DFT results

DFT-LDA gives rhombohedral CaSr8Ba4 in R-3m a computed band gap of 0.0 eV.
HSE06 hybrid DFT predicts that BaCa3S4 in P4/mmm has a computed band gap of 3.1 eV.
r2SCAN0 gives monoclinic SnRb2F2Cl4 in C2/m a computed band gap of 6.1 eV.
DFT (PBEsol) predicts that Mg2MnWO6 in P21/c (no spin) has a computed band gap of 0.0 eV.